formula & symmetry & functional & C$_{11}$ [GPa] & C$_{12}$ [GPa] & C$_{13}$ [GPa] & C$_{22}$ [GPa] & C$_{23}$ [GPa] & C$_{33}$ [GPa] \\
\hline
Mg2CdSeS2 & Cmc21 & r2SCAN+rVV10 & 84.0 & 49.1 & 42.3 & 83.0 & 42.1 & 88.3 \\